Formula	Symmetry	System	Functional	Remark	Result
Ti4Ni2O	Fd-3m	dilute-limit Cu incorporation	DFT (r2SCAN)	it replaces Ni	heat of solution at saturation -0.04 eV; change of volume 1.0 Å³ per solute atom
Zn2TeS	Cm	-	r²SCAN shifted to the HSE06 gap	-	computed onset above band gap 0.36 eV; onset of direct absorption at 10 per μm 3.55 eV; direct absorption at 589 nm 0.11 per μm; efficiency of an ideal solar cell 0.5 μm thick by direct absorption 14.4 %
Sn2SeS3	P-1	-	r²SCAN+rVV10	-	elastic constant (C11) 27.8 GPa; elastic constant (C12) 18.3 GPa; elastic constant (C13) 15.9 GPa; elastic constant (C22) 111 GPa; elastic constant (C23) 30.8 GPa; elastic constant (C33) 120 GPa
TaSbRh6	P4/mmm	-	DFT (PBEsol)	-	computed band gap 0.00 eV
CaBe2As2	P-3m1	-	GW (G0W0 from r²SCAN)	-	computed least direct gap 2.63 eV; quasiparticle weight at valence top 0.79; quasiparticle weight at conduction bottom 0.79; computed band gap with spin-orbit coupling 1.61 eV; computed least direct gap with spin-orbit coupling 2.52 eV
Au2SeS	Cm	evaluated at temperature T = 300 K	r²SCAN+rVV10	-	median speed (heat carriers along the best direction) 1.5 km/s; median lifetime (heat carriers along the best direction) 28 ps
Ag2Zn5	C2/m	-	DFT (r2SCAN)	-	states at the Fermi level 0.20 per eV per atom
La4AsTe7	P-4m2	-	HISS	-	computed band gap 0.00 eV
KCuZnTe2	I-4m2	-	r²SCAN+rVV10	-	volume 26.6 Å³/atom
AcAl2	I41/amd	(112) surface	DFT (r2SCAN)	-	surface energy 0.93 J/m2
CaCu3Ge4O12	Im-3	-	DFT (r2SCAN)	-	shear modulus 140 GPa; Young's modulus 350 GPa; Poisson ratio 0.25; density 6.30 g/cm³; hydrostatic bulk modulus 235 GPa; universal anisotropy index 0.01
KCl5 (010) surface	P-1	-	r²SCAN+rVV10	-	surface energy 0.13 J/m2
Na4CaU3N8	R-3m	-	DFT (r2SCAN)	-	mean electron mass 8.50 m_e
Pd3Pt4Sn	Pmma	-	DFT (r2SCAN)	-	resistivity times mean free path along worst axis 14.7 ×10⁻¹⁶ Ω m²
BaPbI	R-3m	ε_[11-20] = +2%, uniaxial	r²SCAN+D3(BJ)	-	lowest optical phonon at the zone centre (negative if imaginary) 35.91 cm⁻¹
Rb3FeO3	C2/m	evaluated at temperature T = 300 K	r²SCAN+U	-	lattice thermal conductivity (a) 1.1 W/(m K); lattice thermal conductivity (b) 0.72 W/(m K); lattice thermal conductivity (c) 0.92 W/(m K)